DFT results

According to r2SCAN, gamma-nitrate of potash has a refractive index n⊥ for polarisation normal to c of 1.537 and an index of refraction for c-polarized light of 1.337. As measured, KNO3 (Pnma) has a refractive index of 1.335 (at 589 nm, lower of two listed indices).
According to r2SCAN+rVV10, C₁₁H₈Cl₂N₂OZn (No. 15) has an energy separation between the two highest valence bands of 0.09 eV.
According to r2SCAN, the (101̄0) surface plane of Sr₇Nb₂O₁₂ (No. 148) has a γ_surf of 1.10 J/m^2.
At the HSE06 level, LiYAuIn (No. 216) (remark: doubtful: it includes the strain energy of another functional's geometry) shows a ΔEf of -0.73 eV/atom.
According to r2SCAN+D3(BJ), GeSSe (No. 12) has a direction-averaged hole mass mh (harmonic mean) of 1.494 m_0.
According to r2SCAN, LaMgCuGa (F-43m) has a C_abs/V of a small sphere in water (400–700 nm) of 16 μm²/μm³ and a C_abs/V of a small sphere in water (700–1350 nm) of 4.5 μm²/μm³.
According to r2SCAN, Sc₄Mg₅Zr (No. 123) has an interband contribution to ε2 at 0.5 eV of 49, an interband contribution to ε2 at 0.75 eV of 25, an interband contribution to ε2 at 1 eV of 20, an interband contribution to ε2 at 1.25 eV of 21, an interband contribution to ε2 at 1.5 eV of 23 and an interband contribution to ε2 at 2 eV of 21.
According to r2SCAN, LiRuF₅ (No. 15) has a magnitude of the Ru quadrupole coupling constant of 180 MHz and a highest ν_NQR(Ru) of 49.2 MHz.
According to r2SCAN+U, Cu3Mn3Te2O16 (Cm) has a Cu 3d partial density of states at the Fermi level per eV per Cu atom of 0.29, a Mn 3d partial density of states at the Fermi level per eV per Mn atom of 0.035, a Te 5s partial density of states at the Fermi level per eV per Te atom of 0.006, a Te 5p partial density of states at the Fermi level per eV per Te atom of 0.011 and an O 2p partial density of states at the Fermi level per eV per O atom of 0.13.
At the r2SCAN level, LaNi3AuGa (P2/m) shows a CIELAB lightness L* of 82, an a* of -1, a b* value of 6 and a chroma in the CIE L*a*b* colour space of 6.
At the r2SCAN level, Sc₂Ti₄Ge₃C₃ (No. 15) shows a calculated Eg of 0.00 eV.
According to r2SCAN, Cs₂UB₂O₇ (No. 15) has a cell volume per atom of 17.5 Å³/atom.